At the DFT (r2SCAN) level, Y2Au3Zn4Ga (space group P-4m2) shows a Bader volume averaged over Y sites of 16.3 Å³, a Bader volume averaged over Au sites of 26.1 Å³, a Bader volume averaged over Zn sites of 15.3 Å³ and a Bader volume averaged over Ga sites of 17.3 Å³. At the r²SCAN+rVV10 level, Pt2RhTe6 (space group P-31m) shows a Bader volume averaged over Pt sites of 21.0 Å³, a Bader volume averaged over Rh sites of 17.9 Å³ and a Bader volume averaged over Te sites of 26.9 Å³. At the r²SCAN+rVV10 level, ZrBr2Cl2 (space group P2/c, #13) shows a Bader volume averaged over Zr sites of 12.4 Å³, a Bader volume averaged over Br sites of 39.0 Å³ and a Bader volume averaged over Cl sites of 29.8 Å³. According to r²SCAN+U, Li2CoAlO4 (space group C2/m, #12) has a Bader volume averaged over Li sites of 2.8 Å³, a Bader volume averaged over Co sites of 7.1 Å³, a Bader volume averaged over Al sites of 3.1 Å³ and a Bader volume averaged over O sites of 12.0 Å³.